{"formula": "1T-tin diselenide", "sg": "P-3m1", "xc": "r²SCAN+rVV10", "heat capacity per unit mass at 300 K [kJ/(kg K)]": 0.261}
{"formula": "CdInPS", "sg": "R3m", "xc": "r²SCAN+rVV10", "heat capacity per unit mass at 300 K [kJ/(kg K)]": 0.315}